Calculations on Se<sub>0.79</sub>Si<sub>0.21</sub> glass with r2SCAN+rVV10 (remark: a learned potential made the glass; this method failed its lab check; its conductivities tend to be low) yield a Allen-Feldman thermal conductivity (100 K) of 0.117 W/(m K), a Allen-Feldman thermal conductivity (150 K) of 0.126 W/(m K), a Allen-Feldman thermal conductivity (200 K) of 0.131 W/(m K), a Allen-Feldman thermal conductivity (250 K) of 0.134 W/(m K), a Allen-Feldman thermal conductivity (400 K) of 0.138 W/(m K) and a Allen-Feldman thermal conductivity (500 K) of 0.140 W/(m K).

With r2SCAN+rVV10, we obtain for Bi<sub>0.53</sub>Pb<sub>0.33</sub>Ta<sub>0.14</sub>O<sub>1.48</sub> glass (remark: a learned potential made the glass; this method failed its lab check; its conductivities tend to be low) a Allen-Feldman thermal conductivity (600 K) of 0.467 W/(m K).

With r2SCAN+rVV10, we obtain for Se<sub>0.42</sub>Ge<sub>0.3</sub>Si<sub>0.28</sub> glass (remark: a learned potential made the glass; this method failed its lab check; its conductivities tend to be low) a Allen-Feldman thermal conductivity (600 K) of 0.227 W/(m K).

With r2SCAN+rVV10, we obtain for Ti<sub>0.65</sub>Al<sub>0.35</sub>O<sub>1.82</sub> glass (remark: a learned potential made the glass; this method failed its lab check; its conductivities tend to be low) a Allen-Feldman thermal conductivity (100 K) of 0.527 W/(m K), a Allen-Feldman thermal conductivity (150 K) of 0.800 W/(m K), a Allen-Feldman thermal conductivity (200 K) of 1.00 W/(m K), a Allen-Feldman thermal conductivity (250 K) of 1.15 W/(m K), a Allen-Feldman thermal conductivity (400 K) of 1.40 W/(m K) and a Allen-Feldman thermal conductivity (500 K) of 1.48 W/(m K).

With r2SCAN+rVV10, we obtain for La<sub>0.66</sub>Zr<sub>0.34</sub>O<sub>1.67</sub> glass (remark: a learned potential made the glass; this method failed its lab check; its conductivities tend to be low) a Allen-Feldman thermal conductivity (100 K) of 0.427 W/(m K), a Allen-Feldman thermal conductivity (150 K) of 0.571 W/(m K), a Allen-Feldman thermal conductivity (200 K) of 0.667 W/(m K), a Allen-Feldman thermal conductivity (250 K) of 0.731 W/(m K), a Allen-Feldman thermal conductivity (400 K) of 0.822 W/(m K) and a Allen-Feldman thermal conductivity (500 K) of 0.849 W/(m K).

With r2SCAN+rVV10, we obtain for amorphous Hf52Sc48 oxynitride with 50% N (remark: a learned potential made the glass; this method failed its lab check; its conductivities tend to be low) a Allen-Feldman thermal conductivity (100 K) of 0.406 W/(m K), a Allen-Feldman thermal conductivity (150 K) of 0.572 W/(m K), a Allen-Feldman thermal conductivity (200 K) of 0.698 W/(m K), a Allen-Feldman thermal conductivity (250 K) of 0.788 W/(m K), a Allen-Feldman thermal conductivity (400 K) of 0.933 W/(m K) and a Allen-Feldman thermal conductivity (500 K) of 0.978 W/(m K).

Calculations on Si<sub>0.58</sub>Nb<sub>0.3</sub>Zr<sub>0.07</sub>Ti<sub>0.05</sub>O<sub>2.15</sub> glass with r2SCAN+rVV10 (remark: a learned potential made the glass; this method failed its lab check; its conductivities tend to be low) yield a Allen-Feldman thermal conductivity (100 K) of 0.401 W/(m K), a Allen-Feldman thermal conductivity (150 K) of 0.541 W/(m K), a Allen-Feldman thermal conductivity (200 K) of 0.636 W/(m K), a Allen-Feldman thermal conductivity (250 K) of 0.705 W/(m K), a Allen-Feldman thermal conductivity (400 K) of 0.829 W/(m K) and a Allen-Feldman thermal conductivity (500 K) of 0.874 W/(m K).

With r2SCAN+rVV10, we obtain for SiNH glass (atomic ratio Si:N:H = 45:27:28, 1.981 g/cc) (remark: a learned potential made the glass; this method failed its lab check; its conductivities tend to be low) a Allen-Feldman thermal conductivity (600 K) of 0.675 W/(m K).

Calculations on In<sub>0.66</sub>Sn<sub>0.23</sub>Zr<sub>0.11</sub>O<sub>1.67</sub> glass with r2SCAN+rVV10 (remark: a learned potential made the glass; this method failed its lab check; its conductivities tend to be low) yield a Allen-Feldman thermal conductivity (600 K) of 0.940 W/(m K).

Calculations on amorphous SiC:H (63 at.% Si, 23 at.% C and 14 at.% H, ρ = 2.222 g/cm³) with r2SCAN+rVV10 (remark: a learned potential made the glass; this method failed its lab check; its conductivities tend to be low) yield a Allen-Feldman thermal conductivity (100 K) of 0.351 W/(m K), a Allen-Feldman thermal conductivity (150 K) of 0.489 W/(m K), a Allen-Feldman thermal conductivity (200 K) of 0.575 W/(m K), a Allen-Feldman thermal conductivity (250 K) of 0.630 W/(m K), a Allen-Feldman thermal conductivity (400 K) of 0.708 W/(m K) and a Allen-Feldman thermal conductivity (500 K) of 0.731 W/(m K).

With r2SCAN+rVV10, we obtain for Al<sub>0.57</sub>Si<sub>0.23</sub>K<sub>0.2</sub>O<sub>1.42</sub> glass (remark: a learned potential made the glass; the cells have voids; this method failed its lab check; its conductivities tend to be low) a Allen-Feldman thermal conductivity (600 K) of 1.00 W/(m K).

Calculations on Se<sub>0.5</sub>Te<sub>0.26</sub>Ge<sub>0.24</sub> glass with r2SCAN+rVV10 (remark: a learned potential made the glass; this method failed its lab check; its conductivities tend to be low) yield a Allen-Feldman thermal conductivity (600 K) of 0.127 W/(m K).